r2SCAN+rVV10 gives Hg3PaS2Cl6 (#12) a net spin moment of 0.08 μ_B/atom. r2SCAN+rVV10 predicts that Cs2Gd2SeS3 (P3m1) has a number of electrons in occupied 5p states per Cs atom of 6.0, a band center ε_5p − E_VBM of occupied Cs states of -8.15 eV, a number of electrons in occupied 5d states per Gd atom of 1.8, a number of electrons in occupied 4f states per Gd atom of 7.1, a band center ε_4f − E_VBM of occupied Gd states of -4.07 eV and a number of electrons in occupied 4p states per Se atom of 4.9. DFT (r2SCAN) predicts that NbFeNiRh (#47) has a N(EF) of 0.36 per eV per atom. DFT (r2SCAN) predicts that AgPd2Sn4 (R-3m) has an average volume per atom of 22.1 Å^3/atom.